First-principles data

DFT-r2SCAN gives a chemically disordered alloy of AlNb₀.₂₅Ta₀.₇₅O₄ [#12] a mixing enthalpy of 0.2 meV per atom, a mixing enthalpy interaction parameter of 0.006 eV per shared site, a crystallographic density Dx of 5.89 g/cm3 and a relative volume deviation from Vegard's law of 0.0 %. DFT-r2SCAN gives a chemically disordered alloy of TaFe₀.₅Ru₀.₅P [#62] a mixing enthalpy of 18.3 meV per atom, a mixing enthalpy interaction parameter of 0.219 eV per shared site, a crystallographic density Dx of 12.15 g/cm3 and a relative volume deviation from Vegard's law of 0.4 %. r2SCAN+rVV10 gives a chemically disordered alloy of Cu₂Cd₀.₉Zn₀.₁GeTe₄ [#121] a mixing enthalpy of 0.4 meV per atom, a mixing enthalpy interaction parameter of 0.038 eV per shared site, a crystallographic density Dx of 6.05 g/cm3 and a relative volume deviation from Vegard's law of 0.0 %. r2SCAN+U gives a chemically disordered alloy of Fe₁.₅Cr₀.₅O₃ [#167] a mixing enthalpy of 7.8 meV per atom, a mixing enthalpy interaction parameter of 0.104 eV per shared site and a crystallographic density Dx of 5.22 g/cm3. DFT-r2SCAN gives a random alloy of Ta5Ge0.75Ga2.25 [I4/mcm] a mixing enthalpy of -6.8 meV per atom, a mixing enthalpy interaction parameter of -0.097 eV per shared site, a crystallographic density Dx of 13.99 g/cm3 and a relative volume deviation from Vegard's law of 0.0 %. DFT-r2SCAN gives a chemically disordered alloy of Ba₅Nb₂.₅Ta₁.₅O₁₅ [#164] a mixing enthalpy of -0.3 meV per atom, a mixing enthalpy interaction parameter of -0.008 eV per shared site, a crystallographic density Dx of 6.87 g/cm3 and a relative volume deviation from Vegard's law of 0.0 %. DFT-r2SCAN predicts that a chemically disordered alloy of GaP₀.₇₅As₀.₂₅ [#186] has a mixing enthalpy of 4.6 meV per atom, a mixing enthalpy interaction parameter of 0.049 eV per shared site, a crystallographic density Dx of 4.45 g/cm3 and a relative volume deviation from Vegard's law of -0.1 %.